According to PBE, CrB-type calcium monosilicide has a volume of the unit cell of 190.5 Å³, a number of formula units Z of 4 and a volume per atom of 23.81 Å³.

According to PET-MAD-S 1.6 (machine-learned potential), In2Ga2AlP5 in R3m, #160 has a cell volume (hexagonal axes) of 673.5 Å³ and a number of atoms in the cell of 30.

At the PBEsol level, AlIn5Ga6O18 in P1 shows a cell volume of 457.8 Å³ and a number of formula units Z of 1.

At the PBEsol level, Nb in Im-3m shows a unit cell volume of 34.90 Å³, a number of atoms in the cell of 2 and a volume per atom of 17.45 Å³.

At the TPSS level, TiN (titanium nitride) in P63/mmc, #194 shows a conventional cell volume of 45.10 Å³ and a number of formula units Z of 2.

According to r2SCAN, Cr3MnO8 in Cm, #8 has a unit cell volume of 260.1 Å³ and a number of atoms in the cell of 24.

According to PET-OMat-S (machine-learned potential), CaHgGe in P4/nmm, #129 has a unit cell volume of 148.1 Å³ and a number of formula units Z of 2.

According to r2SCAN, Pt2GaSb in P-6m2 has a unit cell volume (Z = 1) of 75.44 Å³ and a volume per atom of 18.86 Å³.